LaYV2O8 in No. 82; HSE06; cell volume V: 301.4 Å³; number of formula units Z: 2
Ba2Cu2CrF12 in No. 2; r2SCAN+U; cell volume V: 226.6 Å³; number of atoms in the cell: 17